First-principles data

MnAuAsO (No. 129) by DFT-r2SCAN => unit cell volume 148.8 Å³, number of formula units Z 2, volume per atom 18.60 Å³
Ge2SSe (No. 166) by DFT-PBEsol => unit cell volume (hexagonal axes) 242.9 Å³, number of formula units Z 3
ZnFeInO4 (P4/mmm) by r2SCAN+U => unit cell volume 197.8 Å³, number of formula units Z 2
K3NaSn3Se8 (P4/nbm) by rev-vdW-DF2 => unit cell volume 908.7 Å³, number of atoms in the cell 30
RuO(PO4) (No. 15) by DFT-PBE => unit cell volume 351.1 Å³, number of atoms in the cell 28
Ni2Pd (No. 164) by SCAN (remark: doubtful) => unit cell volume (3 atoms) 36.39 Å³
LuIrP (No. 62) by DFT-r2SCAN => unit cell volume 194.0 Å³, number of atoms in the cell 12
CuAu-I Al0.5In0.5As by PET-OMAD-S (machine-learned potential) => unit cell volume 101.6 Å³, number of atoms in the cell 4
La8FeAg2 (No. 12) by DFT-r2SCAN => unit cell volume (Z = 2) 686.6 Å³
wurtzite CdSe (P63mc) by LAK => unit cell volume 121.9 Å³, number of formula units Z 2, volume per atom 30.48 Å³
NbMnRuIr (No. 216) by DFT-r2SCAN => unit cell volume 240.8 Å³, number of atoms in the cell 16
Cs12Ba6MnMo11O48 (No. 1) by r2SCAN+U => unit cell volume 1537 Å³, number of formula units Z 1, volume per atom 19.70 Å³
Co2NiSi2 (No. 160) by DFT-PBEsol => unit cell volume (hexagonal axes) 158.2 Å³, number of formula units Z 3
zirconium monosilicide (No. 63) by PET-OMAD-S (machine-learned potential) => unit cell volume 159.4 Å³, number of atoms in the cell 8
Cs3RbPd2H4 (No. 38) by DFT (LDA) => unit cell volume 463.9 Å³, number of formula units Z 2, volume per atom 23.20 Å³
Hf2Mn4InGa2C3 (No. 63) by DFT-r2SCAN => unit cell volume (48 atoms) 640.3 Å³, volume per atom 13.34 Å³
OsRhIr2Al4 (No. 123) by DFT-PBE => unit cell volume (8 atoms) 109.2 Å³
ilmenite-type sodium niobate (No. 148) by DFT-PBE => unit cell volume (hexagonal axes, 30 atoms) 398.0 Å³
Cs4Si3Te3 (No. 42) by DFT-PBEsol => unit cell volume 1640 Å³, number of formula units Z 4
Sr15In2Sn15O32 (No. 38) by HSE06+D3 => unit cell volume 2510 Å³, number of atoms in the cell 128
Nb4GaC2P (P-6m2) by PET-MAD-S 1.6 (machine-learned potential) => unit cell volume 113.0 Å³, number of atoms in the cell 8
BaSrAl4S4Se4 (C222) by DFT-r2SCAN => unit cell volume (28 atoms) 743.6 Å³
Sr4CaAl9 (No. 166) by DFT-r2SCAN => unit cell volume (hexagonal axes) 1043 Å³, number of formula units Z 3
Co3CuPtNi3 (No. 69) by DFT-PBEsol => unit cell volume 716.6 Å³, number of atoms in the cell 64